Within r²SCAN+rVV10, LiBaPuTe3 (No. 63) is found to have a valence-band separation Ev1 − Ev2 within the VBM spin channel of 0.05 eV.

ordered Al0.6Ga0.4Sb0.4As0.6 (No. 8) (biaxially strained by +0.5% in the (001) plane) was studied in DFT-PBEsol, where its strain energy equals 0.444 meV per atom and its average in-plane normal stress (+ tensile, − compressive) equals 0.565 GPa.

CaVF5 (C2/c) was studied in DFT-r2SCAN, where its shear modulus G equals 33.1 GPa and its Young's modulus equals 87.4 GPa.

Within DFT-PBEsol, Sr4Si3O10 (No. 139) is found to have a formation energy of -2.94 eV/atom.

Rb4VF6 (No. 167) was studied in DFT-HSE06, where its calculated Eg equals 2.75 eV.

Within DFT-PBEsol, V2Nb2O7 (C2/m) (remark: doubtful) is found to have a formation energy of -2.35 eV/atom.

Within DFT-r2SCAN, Y4Si3Se (I4/mmm) is found to have an incompressibility of 72 GPa.

Ag3GeP7 (No. 11) (600 K) was studied in DFT-r2SCAN, where its lattice thermal conductivity along the a axis equals 1.3 W/m-K, its κL along b equals 1.2 W/m-K and its lattice part of the thermal conductivity along c equals 1.0 W/m-K.

Within r²SCAN+rVV10, Cs2Cu2CdBr6 (No. 12) is found to have an energy above the hull (EAH) of 36 meV per atom, a cohesion energy of 2.98 eV/atom and a theoretical density of 4.76 g/cm³.

Zr3Ni6As5 (Pmmn) was studied in DFT-r2SCAN, where its Zr 4d orbital occupancy per atom equals 3.2, its centroid of the occupied Zr 4d PDOS (EF = 0) equals -2.90 eV, its Ni 3d orbital occupancy per atom equals 8.9, its centroid of the occupied Ni 3d PDOS (EF = 0) equals -2.30 eV, its As 4s orbital occupancy per atom equals 1.6 and its centroid of the occupied As 4s PDOS (EF = 0) equals -12.58 eV.

a-Ge-Se-As-Te (25 at.% Se, 20 at.% As and 19 at.% Te, balance Ge) was studied in r²SCAN+rVV10 (remark: a learned potential made the glass), where its mass per unit volume equals 4.89 g/cm³.

Within DFT-r2SCAN, Li4Ta3NbO12 (R3) is found to have a m* of holes parallel to the (001) plane of 3.2 m_e and a c-axis hole effective mass of 7.0 m_e.

Within r²SCAN+rVV10, ordered K1.5Li0.5PuSe3 (No. 12) is found to have a magnetic moment at the Pu site of 4.24 Bohr magnetons.

a film of tetragonal AlGaAs2 (100) [zincblende (110)] on orthorhombic Au2O3 (110) was studied in r²SCAN+rVV10 with HSE06 band edges, where its VBM of the film relative to the substrate equals 0.83 eV.

A Dy dopant on a Sr site in Sr2MgTeO6 (No. 12) (at the chemical potential limit most favorable to the defect) was studied in r²SCAN with HSE06 band edges (remark: further charges may be stable), where its E_f(q = +1, EF = E_VBM) equals -1.85 eV and its E_f(q = -1, EF = E_VBM) equals 6.68 eV.

Ag4Au3Zn (No. 71) was studied in DFT-r2SCAN, where its average imaginary part of the interband relative permittivity (800–2500 nm) equals 18.

Within r²SCAN+rVV10, La6GaTe5 (No. 12) is found to have an ωp of 3.32 eV, an rms Fermi velocity ⟨v_F²⟩^(1/2) of 5.41 ×10⁵ m/s, a resistivity–mean free path product (ρλ) of 24.8 ×10⁻¹⁶ Ω m², a plasma frequency along the direction where it is lowest of 3.27 eV, a maximum plasma frequency of 3.36 eV and a resistivity–mean free path product along the best axis of 23.9 ×10⁻¹⁶ Ω m².

Within r²SCAN with HSE06 band edges, a N dopant on an O site in CaZrGeO5 (No. 2) (Wyckoff 2i, x = 0.31, y = 0.89, z = 0.63, growth conditions giving the defect its lowest formation energy) (remark: further charges may be stable) is found to have an E_f(q = +3, EF = E_VBM) of -2.40 eV, an E_f(q = +2, EF = E_VBM) of -0.81 eV, an E_f(q = +1, EF = E_VBM) of 1.12 eV, an E_f(q = 0, EF = E_VBM) of 3.06 eV and an E_f(q = -1, EF = E_VBM) of 5.38 eV.

K2LaYO4 (No. 10) ([010]–[001] shear strain: +2.25%) was studied in DFT-PBEsol, where its min. optical phonon freq. at Γ (imag. as negative) equals 86.48 cm-1, its ⟨ε∞⟩ equals 3.704 and its zero-frequency electronic refractive index (directional average) equals 1.925.

Within DFT (LDA), W2VO6 (No. 136) is found to have an electronic density of states near the Fermi level (within about 0.4 eV) of 0.485 states/eV per atom, an electron spin polarization in an energy window around EF of 32.18 % and a largest single-site spin moment (m_max) of 1.427 Bohr magnetons.

Ba2ThHfO6 (I4/m) was studied in DFT-r2SCAN, where its average Bader volume per Ba atom equals 23.8 Å^3, its average Bader volume per Th atom equals 17.3 Å^3, its average Bader volume per Hf atom equals 9.9 Å^3 and its average Bader volume per O atom equals 14.9 Å^3.

Within HSE06 + SOC, Cu4HfTe4 (No. 121) is found to have a Seebeck coefficient at zero doping and T = 900 K of -72 uV/K.

Within DFT-r2SCAN, Lu2RuB6 (No. 55) is found to have a DOS at EF of 0.091 per eV per atom.

Fm-3m ZrO2(111) on P63/mmc MoTe2(0001) was studied in r²SCAN+rVV10, where its work of interfacial separation equals 0.47 J m⁻², its d_min (film–substrate) equals 3.44 Å and its interface dipole (ID) equals 0.44 eV.